First-principles data

We ran r²SCAN+rVV10 with HSE06 band edges on CeO2(110) [Fm-3m] on a ZrSe3(001) [P2_1/m] substrate and found that its valence offset (film less substrate) is -0.37 eV and its conduction offset (film less substrate) is 2.16 eV. When P63/mmc WS2(0001) on C2/m As2Te3(201) is calculated with r²SCAN+rVV10 with HSE06 band edges, the valence offset (film less substrate) is -0.348 eV and the conduction offset (film less substrate) is 0.491 eV. We ran r²SCAN+rVV10 with HSE06 band edges on HgCdTe2(001) [P-4m2] [zincblende (100)] on a MgF2(100) [P4_2/mnm] substrate and found that its valence offset (film less substrate) is 6.14 eV and its conduction offset (film less substrate) is -3.06 eV. When Zn2SnO4(100) [Imma] [spinel (110)] on a HfSe3(10-1) [P2_1/m] substrate is calculated with r²SCAN+rVV10 with HSE06 band edges, the valence offset (film less substrate) is -2.66 eV and the conduction offset (film less substrate) is -0.671 eV. When PbTe(110) [Fm-3m] on an Y2SiO5(20-1) [C2/c] substrate, fit 3 is calculated with r²SCAN+rVV10 with HSE06 band edges, the valence offset (film less substrate) is 3.62 eV and the conduction offset (film less substrate) is -2.56 eV. We ran r²SCAN+rVV10 with HSE06 band edges on Pnma YScO3(100) on P-43m Cu3TaS4(110) and found that its valence offset (film less substrate) is -1.53 eV and its conduction offset (film less substrate) is 1.92 eV. When CuInS2(101) [I-42d] on a CuAlSe2(101) [I-42d] substrate is calculated with r²SCAN+rVV10 (remark: not checked against measurements), the valence offset (film less substrate) is 0.01 eV and the conduction offset (film less substrate) is -1.16 eV. When TcP3(100) [Pnma] on a Ca2PI(10-11) [R-3m] substrate is calculated with r²SCAN+rVV10 with HSE06 band edges, the valence offset (film less substrate) is 0.38 eV and the conduction offset (film less substrate) is -1.00 eV.